Computed values

BaCu2Ga5 (space group Immm)
functional: r2SCAN
reflectance (450 nm): 67 %
reflectance (550 nm): 66 %
reflectance (633 nm): 66 %
reflectance (650 nm): 66 %

B2BaSe6 (space group Cmce, no. 64)
functional: r2SCAN
energy above hull: 4 meV/atom
cohesive energy: 3.98 eV/atom
density: 4.55 g/cm³

Ca6HI2N3 (space group P-3m1, no. 164)
functional: r2SCAN
electrons per atom (filled shells, N 2p): 4.9
band centre from the valence band top (filled shells, N 2p): -0.45 eV
electrons per atom (filled shells, H 1s): 1.6
band centre from the valence band top (filled shells, H 1s): -2.99 eV
electrons per atom (filled shells, I 5p): 5.7
band centre from the valence band top (filled shells, I 5p): -2.98 eV

N3Sc4Si (space group P6_3/mmc, no. 194), (10-12) surface
functional: r2SCAN
work function: 3.11 eV

Sr3Co(CN)3 (space group P63/m)
functional: GW (G0W0 from r²SCAN)
computed band gap: 2.08 eV

SnxW1−xS2 (x = 0.857) (space group P-3m1, no. 164), substitutionally disordered alloy
functional: r²SCAN+rVV10
energy of formation: -0.52 eV/atom

Ag2O3S (space group P2_1/c, no. 14), substitutional Na on the Ag site (Na_{Ag}), site multiplicity 4, Wyckoff letter e, coordinates 0.07 0.02 0.2
functional: r²SCAN with HSE06 band edges
transition level above valence band (0/-2): 2.94 eV
transition level below conduction band (0/-2): 0.57 eV

Li3Sc2USe6 (space group C2/m)
functional: r2SCAN
sizes of spin moments (with spin-orbit coupling, U): 2.40 μB

Fe8Rh (space group I4/mmm, no. 139)
functional: PBEsol
mean spin polarisation of a current that phonons alone scatter: 41 %
largest spin polarisation along any direction of a current that phonons alone scatter: 43 %
size of the mean spin polarisation of a current that phonons alone scatter: 41 %
phonon-limited resistivity at 300 K along the best direction: 9.23 μΩ cm

Cs2FH5Sn (space group I4mm, no. 107)
functional: SCAN
hole mass (harmonic mean over directions): 1.450 m_e

C10H12O4 (space group P2_1, no. 4)
functional: r²SCAN+rVV10 shifted to the HSE06 gap
refractive index at 589 nm (at 51° from c): 1.58
refractive index at 589 nm (along b): 1.60
refractive index at 589 nm (at 33° from a): 1.66

BaGaY (space group Cmcm, no. 63)
functional: r²SCAN+rVV10
volume: 36.2 Å³/atom

CrPtRh6 (space group P4/mmm, no. 123)
functional: r2SCAN
shear modulus: 145 GPa
Young's modulus: 365 GPa
Poisson ratio: 0.26
density: 13 g/cm³
hydrostatic bulk modulus: 250 GPa
universal anisotropy index: 0.36

Sr2LaMn2O7 (space group I4/mmm)
functional: r²SCAN+U
field gradient Vzz (Sr): -3.14 ×10²¹ V/m²
field gradient's asymmetry (Sr): 0.00
quadrupole coupling size (Sr): 23.2 MHz
highest NQR line (Sr): 3.86 MHz
field gradient Vzz (La): 0.07 ×10²¹ V/m²
field gradient's asymmetry (La): 0.00

Cd2MgPbSe6Zn2 (space group Cm, no. 8)
functional: HLE16
mean electron mass: 0.48 m_e

Br6Ge2Zn (space group C2/c, no. 15)
functional: r²SCAN+rVV10
nearest neighbours (Zn–Br): 2.41 Å
nearest neighbours (Ge–Br): 2.51 Å

Pt2VZn (space group P4/mmm, no. 123)
functional: r2SCAN
energy of formation: -0.66 eV/atom

AsMg2P3Si2 (space group C2, no. 5)
functional: r2SCAN
mean electron mass: 0.35 m_e

Al2BaO4 (space group Ama2, no. 40), hole carriers
functional: HSE06 + spin-orbit coupling
highest power factor over relaxation time (600 K): 21 ×10¹⁰ W/(m K² s)
highest power factor over relaxation time (900 K): 27 ×10¹⁰ W/(m K² s)

WIr2 (space group C2/m)
functional: HISS
volume: 14.4 Å³/atom

hexagonal perovskite Ba5Nb4O15, (01-11) surface, outermost layer BaO2, subsurface O, from the bulk band edges
functional: HSE06
surface electron affinity: 2.50 eV

MgLa2MoO6 (space group R-3), neutral Mg-on-La antisite, 30-atom cell
functional: r2SCAN
density of states within about 0.4 eV of the Fermi level: 0.228 states/eV per atom
spin polarisation near the Fermi level: 99.89 %
net spin moment of the cell: 5 μB
largest spin moment on one atom: 1.013 μB

MgO10Si4Sn (space group P4/ncc, no. 130)
functional: r2SCAN
remark: has imaginary modes; without LO-TO splitting
top optical phonon: 1238 cm-1

Cr5Se8 (space group C2/m, no. 12), (100) surface, outermost layer a half-occupied layer of Cr, subsurface Se
functional: r2SCAN
tensile surface stress averaged over directions: 0.0 N/m